Calculated properties

Q: What does r2SCAN+rVV10 give for monoclinic Ba3Rb2I8 (#12)?
A: The formation enthalpy is -1.89 eV/atom.

Q: What does MS2 give for hexagonal Ru5Ti3 (#187) (remark: doubtful: it includes the strain energy of another functional's geometry)?
A: The formation enthalpy is -0.11 eV/atom.

Q: What does TPSS give for tetragonal Al3AsSb2 (#119)?
A: The formation enthalpy is -0.22 eV/atom.

Q: What does DFT-r2SCAN give for hexagonal GaAgZr (#189)?
A: The formation enthalpy is -0.25 eV/atom.

Q: What does DFT-HSE06 give for Mg2Pb (Fm-3m)?
A: The formation enthalpy is -0.15 eV/atom.
As measured, it has a formation enthalpy of -52.72 kJ/mol.

Q: What does DFT-HSE06 give for trigonal Na2O (#164)?
A: The formation enthalpy is -1.05 eV/atom.
In the lab, Na2O (Fm-3m) shows a formation enthalpy of -100.7 kcal/mol, or -1.456 eV/atom (298 K).

Task: estimate the DFT-r2SCAN result for C14 Laves phase Fe2Ta.
Answer: formation enthalpy -0.09 eV/atom
In the lab, Fe2Ta (P63/mmc) shows a formation enthalpy of -57.8 kJ/mol.

Task: estimate the DFT-r2SCAN result for triclinic AlInBeSeS3 (#1).
Answer: formation enthalpy -1.03 eV/atom

Q: What does DFT-r2SCAN give for monoclinic MnCa5P4 (#8)?
A: The formation enthalpy is -1.20 eV/atom.

Task: estimate the DFT-r2SCAN result for monoclinic Sn3Zr2 (#12).
Answer: formation enthalpy -0.40 eV/atom

Q: What does DFT-r2SCAN give for tetragonal Sn8Co3Fe (#89) (remark: doubtful: a missing or small moment may come from starting with too little spin, or none)?
A: The formation enthalpy is 0.17 eV/atom.

Q: What does DFT-r2SCAN give for cubic CuMg3Sr (#221)?
A: The formation enthalpy is -0.01 eV/atom.